Calculated properties

## rhombohedral Zr₅Sn₂C₃ (R3̄m)
DFT (r2SCAN) results
unit-cell volume (hexagonal axes): 512.7 Å³
number of atoms in the cell: 30
volume per atom: 17.09 Å³

## monoclinic Na₆Fe₂O₅ (Cm)
DFT (r2SCAN) results
unit-cell volume: 382.2 Å³
number of formula units Z: 2

## monoclinic MnPtO₄ (C2/m)
r2SCAN+rVV10 results
unit-cell volume (12 atoms): 132.0 Å³

## orthorhombic Pt₃RuNi₄ (Pmm2)
hybrid DFT (HSE06) results
remark: doubtful
unit-cell volume (Z = 1): 106.5 Å³

## Co2Ni2SiGe (P3m1)
SevenNet-l3i5 (machine-learned potential) results
unit-cell volume (6 atoms): 67.29 Å³

## D03 Cu₃Al
MS2 results
unit-cell volume (16 atoms): 192.5 Å³

## PS2 (P-3m1)
DFT (LDA) results
unit-cell volume (Z = 1): 51.21 Å³

## monoclinic LuCdF₅ (C2/c)
PBE0 results
unit-cell volume (28 atoms): 472.4 Å³

## tetragonal potassium uranate (I4/mmm)
DFT (PBEsol) results
unit-cell volume: 245.6 Å³
number of formula units Z: 2

## cubic NaLiSiH₆ (F4̄3m)
DFT (PBE) results
unit-cell volume: 351.4 Å³
number of formula units Z: 4
volume per atom: 9.761 Å³

## TlSc13Te20 (C2/m)
r2SCAN+rVV10 results
unit-cell volume (Z = 2): 2137 Å³

## hexagonal La₂Pd₆Si₃ (P6̄2m)
DFT (r2SCAN) results
unit-cell volume: 205.8 Å³
number of atoms in the cell: 11